DFT results

Task: estimate the r2SCAN+U result for MnO6PtSr2 [#87].
Answer: distance to the convex hull 68 meV per atom, density of states at the Fermi energy 0.29 per eV per atom, bare electronic specific heat coefficient γ 6.8 mJ/(mol K²), density 7.31 g cm⁻³ and E_form (SOC) -2.128 eV atom⁻¹